Calculated properties

According to r2SCAN meta-GGA, YAgScGaO5 (P31m) has a total magnetic moment of 0.00 μB per formula unit.

At the r2SCAN meta-GGA level, cubic Ba4As2Te (Fd-3m, cubic) shows a net magnetic moment per formula unit of 0.00 μB.

According to r2SCAN+D3, monoclinic Li2ZrSnS4 (P2/c, monoclinic) has a total spin moment per formula unit of 0.00 μB.

According to r2SCAN+rVV10, rhombohedral ZnMoF6 (R-3, rhombohedral) has a net magnetic moment of 2.0 μB per formula unit.